Simulation summary

Formula  Symmetry  Method  Result
cesium gold calcium telluride CsAuCaTe2  No. 67  DFT-LDA  volume of the unit cell (20 atoms) 713.2 Å³
BaAuAs  P63/mmc  GGA-PBEsol  volume of the unit cell (6 atoms) 161.1 Å³